Compound & Symmetry & Functional & Result \\
\hline
cadmium oxide & P6$_{3}$mc & vdW-DF2 & unit-cell volume 141.3 Å³; number of formula units Z 4 \\
MnPbBi & Fddd & DFT (PBE) & volume of the conventional unit cell (48 atoms) 1168 Å³ \\
MgSc5Zn4 & P4/mmm & PET-OMat-S (machine-learned potential) & cell volume 197.7 Å³; number of atoms in the cell 10; volume per atom 19.77 Å³ \\
YTh$_{3}$C$_{3}$O & Pm$\bar{3}$m & r2SCAN meta-GGA & unit cell volume (8 atoms) 143.7 Å³ \\
Hf2Nb7 & C2/m & PET-OMat-S (machine-learned potential) & unit cell volume 343.5 Å³; number of atoms in the cell 18 \\
NaCsGeCl$_{6}$ & F$\bar{4}$3m & CHGNet 0.3.0 (machine-learned potential) & unit cell volume 1128 Å³; number of formula units Z 4 \\
PbCd3SeTe3 & Pmm2 & HSE06 hybrid DFT & cell volume V 292.2 Å³; number of formula units Z 1 \\
Th3P4-type U$_{3}$Sb$_{4}$ & - & r2SCAN meta-GGA & unit cell volume (Z = 4) 794.9 Å³ \\
ordered Mg$_{0.4}$Cd$_{0.2}$Hg$_{0.2}$Zn$_{0.2}$S & Cm & r2SCAN meta-GGA & cell volume 462.4 Å³; number of atoms in the cell 20; volume per atom 23.12 Å³ \\
TiWAl$_{6}$ & C2/m & PET-MAD-S 1.6 (machine-learned potential) & unit cell volume 242.3 Å³; number of atoms in the cell 16 \\
AlSbO$_{3}$ & R3m & r2SCAN+rVV10 & volume of the unit cell (hexagonal axes) 168.8 Å³; number of atoms in the cell 15 \\
TiNb$_{2}$GeC$_{2}$ & P6$_{3}$/mmc & r2SCAN meta-GGA & volume of the unit cell 154.6 Å³; number of atoms in the cell 12 \\
ordered MgS$_{0.2}$Te$_{0.8}$ & Imm2 & PET-OMat-S+D3(BJ) (machine-learned potential) & volume of the unit cell (20 atoms) 609.2 Å³ \\
HfTiTe$_{4}$ & P2/m & rVV10 & cell volume 177.7 Å³; number of formula units Z 1 \\
Sr$_{15}$AcCr$_{15}$AtO$_{64}$ & P$\bar{4}$ & r2SCAN meta-GGA & volume of the unit cell 1350 Å³; number of atoms in the cell 96; volume per atom 14.06 Å³ \\
Mg2Bi2O7 & C2/m & SCAN+rVV10 & unit cell volume 319.8 Å³; number of atoms in the cell 22 \\
MoPtNiAl3 & Amm2 & r2SCAN meta-GGA & cell volume V 165.7 Å³; number of formula units Z 2; volume per atom 13.81 Å³ \\
CuZn$_{2}$GaS$_{4}$ & I$\bar{4}$2m & TM & conventional cell volume 302.8 Å³; number of atoms in the cell 16 \\
GeHf$_{2}$N$_{4}$ & Pm & DFT (PBEsol) & unit cell volume 204.5 Å³; number of formula units Z 2 \\
α-ScHO$_{2}$ & Pnma & MACE-MPA-0+D3(BJ) (machine-learned potential) & unit cell volume (Z = 4) 156.1 Å³ \\
1T''-VTe2 & C2/m & rev-vdW-DF2 & unit cell volume (Z = 6) 435.5 Å³; volume per atom 24.19 Å³ \\
Zr$_{2}$CoAu$_{3}$ & P4mm & DFT (PBEsol) & volume of the unit cell (6 atoms) 103.3 Å³ \\
hexagonal NbZnLi2O4 & #187 & PET-OMat-S (machine-learned potential) & cell volume V 92.12 Å³; number of formula units Z 1; volume per atom 11.51 Å³ \\
Na$_{2}$CdSbH & P4/mmm & SCAN & volume of the unit cell (Z = 1) 96.28 Å³ \\